r²SCAN predicts that the Y-Fe-Bi compound Y12Fe6Bi (Im-3, No. 204) has a magnetic moment per atom of 0.5 Bohr magnetons per atom.

GGA-PBEsol predicts that the Mn-Co-Ni compound MnCoNi2 (Pmmm, No. 47) (biaxial ε∥ = -1.5%, (001) plane) has a magnetic moment per atom of 0.0 Bohr magnetons per atom.

r²SCAN+rVV10 gives metamunirite (sodium metavanadate) a magnetic moment per atom of 0.0 Bohr magnetons per atom.

r²SCAN predicts that Li2Ta2TeSe3 (P3m1) has a magnetic moment per atom of 0.0 Bohr magnetons per atom.

r²SCAN predicts that chromium vanadium selenide (Cr2V4Se9) (C2/c, No. 15) has a magnetic moment per atom of 0.9 Bohr magnetons per atom.

HSE gives strontium lanthanum tungsten oxide (SrLa2WO7) (P21/c, No. 14) a magnetic moment per atom of 0.0 Bohr magnetons per atom.

r²SCAN gives the Sr-Zn-Sn compound SrZnSn (P63/mmc, No. 194) a magnetic moment per atom of 0.0 Bohr magnetons per atom.

r²SCAN gives Zn3Te2Se (Cc, No. 9) a magnetic moment per atom of 0.0 Bohr magnetons per atom.